[PBE] Ge2SbAuTe5 in P3m1: unit-cell volume (Z = 1) = 252.8 Å³
[r²SCAN] LaCoC in P21/c: unit-cell volume = 186.9 Å³, number of formula units Z = 4, volume per atom = 15.58 Å³
[SevenNet-0 (machine-learned potential)] orthorhombic GeSiO₄ in C222₁: unit-cell volume = 368.6 Å³, number of formula units Z = 4, volume per atom = 15.36 Å³
[PET-MAD-S 1.6+D3(BJ) (machine-learned potential)] tetragonal ordered BiOCl₀.₅Br₀.₅ in P4mm: unit-cell volume (6 atoms) = 118.1 Å³
[r²SCAN] monoclinic In in C2/m: unit-cell volume (2 atoms) = 54.00 Å³
[PBE] hexagonal TaNbCN in P6̄: unit-cell volume (12 atoms) = 142.8 Å³
[r²SCAN] triclinic lithium niobium oxide (Li₄NbO₅) in P1: unit-cell volume = 187.2 Å³, number of atoms in the cell = 20, volume per atom = 9.360 Å³
[HSE06] Na2ZnTiTe4 in I-4: unit-cell volume (Z = 2) = 562.1 Å³
[AM05] tetragonal lanthanum iridium gallium silicide (LaIr₂GaSi) in I4mm: unit-cell volume = 177.6 Å³, number of formula units Z = 2
[HSE06] tetragonal yttrium copper arsenide (Y₂Cu₄As₅) in I4/mmm: unit-cell volume (22 atoms) = 391.7 Å³, volume per atom = 17.80 Å³
[PBEsol] tetragonal intermetallic WPd₂Pt in I4/mmm: unit-cell volume = 117.6 Å³, number of formula units Z = 2
[r²SCAN] triclinic Ag₅Ge₂Cl₉ in P1̄: unit-cell volume = 383.5 Å³, number of atoms in the cell = 16